Within DFT-r2SCAN, cubic CrPd3Se4 (P-43m) is found to have a unit cell volume of 194.7 Å³ and a number of atoms in the cell of 8.
RhPtRuAl3 (P4mm) was studied in DFT (LDA), where its volume of the conventional unit cell (Z = 1) equals 79.06 Å³.
Within BLYP, hexagonal AsFSe (P6_3mc) (remark: doubtful: it relaxed to a cell whose proportions differ from the given one's by over 8%) is found to have a unit cell volume of 148.9 Å³ and a number of atoms in the cell of 6.
Within DFT-r2SCAN, TiTa14Ru (Cmmm) is found to have a cell volume V of 564.2 Å³ and a number of formula units Z of 2.
Within DFT-r2SCAN, hexagonal AgAs2Ba2Ni (P-6m2) is found to have a unit cell volume of 156.6 Å³ and a number of atoms in the cell of 6.
Within DFT-r2SCAN, monoclinic TiO2 (titania) (P2_1/c) is found to have a cell volume (18 atoms) of 185.0 Å³ and a volume per atom of 10.28 Å³.
Within MACE-MPA-0 (machine-learned potential), trigonal CdHg7S6Se2 (P3m1) is found to have a cell volume of 447.5 Å³, a number of atoms in the cell of 16 and a volume per atom of 27.97 Å³.
Within r2SCAN+rVV10, hexagonal Bi4CsGaTi3 (P6/mmm) is found to have a unit cell volume of 267.1 Å³ and a number of formula units Z of 1.